First-principles data

chalcopyrite MgSiP2 (space group I-42d) by r²SCAN + SOC → undoped electrical conductivity over relaxation time along the a axis at 900 K 0.00025 ×10¹⁸ per Ω m s, undoped conductivity σ along lattice vector c divided by scattering time τ at 900 K 0.00024 ×10¹⁸ per Ω m s